Al3Ti6C2N [P6322, #182]
functional: vdW-DF-cx
remark: doubtful: it includes the strain energy of another functional's geometry
mixing energy relative to Ti2AlN and Ti2AlC in the P63/mmc structure: -12.53 meV/atom